Calculated properties

r²SCAN predicts that orthorhombic Sc4Si [Cmcm, No. 63] (remark: the magnetic order is undecided) has a total spin moment of 1.82 μB/formula unit.

r²SCAN gives orthorhombic VMo2C2 [Pnma, No. 62] a total spin moment of 0.00 μB/formula unit.

r²SCAN predicts that SrCoNb2N4 [Cmcm] has a total spin moment of 0.00 μB/formula unit.

r²SCAN+D3(BJ) gives monoclinic Zr2VS4Se2 [Cm, No. 8] (remark: another spin order may be lower) a total spin moment of 1.02 μB/formula unit.

r²SCAN+rVV10 predicts that Sr2CoZnO2Te2 [P3m1] (remark: another spin order may be lower) has a total spin moment of 3.00 μB/formula unit.

r²SCAN gives cubic PuRhBi [F-43m, No. 216] (remark: the magnetic order is undecided) a total spin moment of 0.00 μB/formula unit.

r²SCAN0 gives orthorhombic BeSiO3 [Aem2, No. 39] a total spin moment of 0.00 μB/formula unit.

GGA-PBEsol gives hexagonal Co3Pd [P-6m2, No. 187] a total spin moment of 5.30 μB/formula unit.

r²SCAN gives cubic Ge3P4 [P-43m, No. 215] a total spin moment of 0.00 μB/formula unit.

HSE predicts that monoclinic Fe6Ga2Al [C2/m, No. 12] has a total spin moment of 16.00 μB/formula unit.

r²SCAN predicts that YCF [C2/m] has a total spin moment of 0.00 μB/formula unit.

r²SCAN predicts that rhombohedral Gd2GaAl3 [R-3m, No. 166] has a total spin moment of 15.1 μB/formula unit.

r²SCAN+rVV10 gives tetragonal FeSc4Br5 [P42/nnm, No. 134] a total spin moment of 0.00 μB/formula unit.

PBE+U predicts that rhombohedral KV4Co3O12 [R-3, No. 148] (remark: another spin order may be lower) has a total spin moment of 12.0 μB/formula unit.

HSE predicts that triclinic Cd21NiSe22 [P-1, No. 2] has a total spin moment of 0.00 μB/formula unit.

r²SCAN+rVV10 gives zinc-blende GeSi a total spin moment of 0.00 μB/formula unit.